Calculated properties

1. CaYSn₂ in P4/mmm: MACE-MPA-0 (machine-learned potential) unit cell volume 109.9 Å³, number of atoms in the cell 4